Within r²SCAN, harmonic, PtSe (P42/mmc) is found to have a r2SCAN first phonon gap ω_top/ω_bottom (no gap = 1) of 1.09, a r2SCAN zero-point vibrational energy of 31.6 meV per atom and a vibrational contribution to the entropy at 298 K using the r²SCAN functional of 69.2 J/(mol K). Within r2SCAN meta-GGA, CaPt2Ga2 (I4/mmm) is found to have an energy above the convex hull of 66 meV per atom, a cohesion energy of 4.71 eV/atom, a density of states at the Fermi energy of 0.33 per eV per atom, a bare Sommerfeld coefficient of 3.90 mJ/(mol K²), a density of 10.3 g/cm³ and a ΔEf with SOC of -0.869 eV/atom.